DFT results

Ni4PdO5 [I4/m] was studied in r2SCAN+U, where its formation energy from the elements equals -0.99 eV atom⁻¹.
CuZrS2 [No. 156] was studied in DFT (r2SCAN), where its formation energy from the elements equals -1.19 eV atom⁻¹.
Within DFT (r2SCAN), L12 Pt3In [Pm-3m] is found to have a formation energy from the elements of -0.43 eV atom⁻¹.
Within r2SCAN+rVV10, high-temperature LiBH4 is found to have a formation energy from the elements of -0.33 eV atom⁻¹. Measurements on LiBH4 (Pnma) find a formation enthalpy of -190.8 kJ/mol (298 K).
La2Mg3Ag [P4332] was studied in DFT (r2SCAN), where its formation energy from the elements equals -0.18 eV atom⁻¹.
Within r2SCAN+U, LiFeRhO4 [No. 74] is found to have a formation energy from the elements of -1.49 eV atom⁻¹.
Si3H2Se [C2/m] was studied in r2SCAN+rVV10, where its formation energy from the elements equals -0.06 eV atom⁻¹.
Within DFT-PBEsol, Hf2VN3 [P-3m1] (remark: doubtful) is found to have a formation energy from the elements of -1.60 eV atom⁻¹.